Computed values

platinum disulfide in R3̄m (600 K) was studied in r2SCAN+rVV10, where its median group velocity of heat-carrying phonons along the direction of lowest thermal conductivity equals 1.0 km s⁻¹ and its median lifetime of heat-carrying phonons along the direction of lowest thermal conductivity equals 39 ps.

Within r2SCANh, Al₃₂BiAs₃₁ in P4̄3m is found to have a total magnetic moment per atom of 0.00 μB/atom.

Within r2SCAN with HSE06 band edges, the Mg_{La} defect in SrLa₂S₂F₄ in I4/mmm (Δμ at the growth limit of lowest defect ΔHf) (remark: further charges may be stable) is found to have a defect formation energy ΔHD,q (q = -1, EF = EV) of 2.92 eV.

SrNiSnN in P4/nmm was studied in DFT-PBEsol, where its average volume per atom equals 18.0 A^3/atom.

ScTaAu8 in P4/m was studied in DFT-r2SCAN, where its crystal density equals 17.14 g cm⁻³, its ⟨dNN⟩ equals 2.849 Å, its cell parameter a equals 6.553 Å, its c-axis lattice parameter equals 4.065 Å, its average nearest-neighbor distance around Ta (CN = 12) equals 2.882 Å and its average nearest-neighbor distance around Sc (CN = 12) equals 2.912 Å.

Within r2SCAN with HSE06 band edges, the O_{F} defect in beta-barium hexafluorozirconate (lattice site 8m, (x, y, z) = (0, 0.07, 0.16), growth environment most conducive to this defect) (remark: further charges may be stable) is found to have a defect formation energy E^f for a mid-gap Fermi level of 1.48 eV.

Sr2Pb2CuFeO6 in Pnc2 was studied in r2SCAN+U, where its maximum local magnetic moment equals 3.86 μB, its saturation magnetic polarisation Js equals 0.00 T and its energy by which FM order is favored over the best competing order equals -215 meV per magnetic atom.

Within DFT-r2SCAN, MgCuAu₆ in P4/mmm (remark: metallic, and in good metals electrons carry most of the heat) is found to have a K/μ of 6.13, a longitudinal sound velocity of 3.29 km s⁻¹, a vt of 1.21 km s⁻¹, a vm of 1.37 km s⁻¹, a Debye temperature (ΘD) of 160 K and a minimum lattice thermal conductivity of 0.49 W m-1 K-1.

MgTaF₆ in C2/m was studied in r2SCAN shifted to the HSE06 gap, where its n∞ equals 1.46, its ε_inf equals 2.12, its optical constant n at 589 nm equals 1.48, its long-wavelength birefringence equals 0.010, its Δn(589 nm) equals 0.012 and its photon energy at which the direct absorption coefficient reaches 1 μm⁻¹ equals 2.42 eV.

a NiSi₂/Si (001) Schottky junction was studied in r2SCAN with HSE06 band edges, where its Schottky barrier Φn equals 0.265 eV and its Schottky barrier Φp equals 0.854 eV. Measurements on NiSi2 on Si find a Schottky barrier for electrons of 0.64 eV (film, (111) face, epitaxial, type-A interface) and a Schottky barrier for holes of 0.45 eV (single crystal, film, (110) face, epitaxial, 7-fold type A {111} facets).

Within DFT-r2SCAN, AgGe₂BO₆ in C2/c is found to have a principal EFG component Vzz at the B site of -0.182 ×10²¹ V/m², a B quadrupolar asymmetry parameter ηQ of 0.97, a magnitude of the B quadrupole coupling constant of 0.179 MHz and a highest NQR transition frequency for B of 0.103 MHz.

Conduction electrons in hafnium(IV) nitride in C2/m was studied in HSE06 + spin-orbit coupling, where its Seebeck coefficient (1e+18 cm⁻³ doping, 600 K) equals -583 μV K⁻¹, its Seebeck coefficient (1e+19 cm⁻³ doping, 600 K) equals -386 μV K⁻¹, its Seebeck coefficient (1e+20 cm⁻³ doping, 600 K) equals -194 μV K⁻¹ and its Seebeck coefficient (1e+21 cm⁻³ doping, 600 K) equals -52 μV K⁻¹.

CrB-type vanadium monoboride (-2.4% [010] uniaxial strain, lateral dimensions fixed) was studied in HISS, where its calculated band gap equals 0.00 eV. In the lab, unstrained VB (Cmcm) shows a band gap of 0 eV (metallic, no gap).

Within r2SCAN+rVV10, a self-trapped electron polaron in ordered AlSb₀.₅As₀.₅ in I4̄2d (remark: no self-trapped carrier was found) is found to have a polaron stabilization energy of 0.00 eV.

Within DFT-HSE06, ordered Mg₀.₂₅Zn₀.₇₅Se in Cc is found to have a calculated band gap of 2.61 eV.

Within DFT-r2SCAN, La₃Al₄Ge₆ in P3̄m1 is found to have an average interband ε₂ between 800 and 2500 nm of 25.